| Compound | Symmetry | Case | Functional | Result |
|---|---|---|---|---|
| rhombohedral Hg2CdSn2S5 | R3m | - | r2SCAN | density of states within about 0.2 eV of the Fermi level 0.175 states/eV per atom |
| cubic Nb3In | Pm-3n | - | rev-vdW-DF2 | density of states within about 0.2 eV of the Fermi level 1.597 states/eV per atom |
| rhombohedral PbSiC3 | R-3m | - | r²SCAN+rVV10 | density of states within about 0.2 eV of the Fermi level 0.107 states/eV per atom |
| cubic VMn2Si | Fm-3m | pressurized to 7.5 GPa | HSE06 | density of states within about 0.2 eV of the Fermi level 0.534 states/eV per atom; mean Fermi velocity 3.716 10⁵ m/s |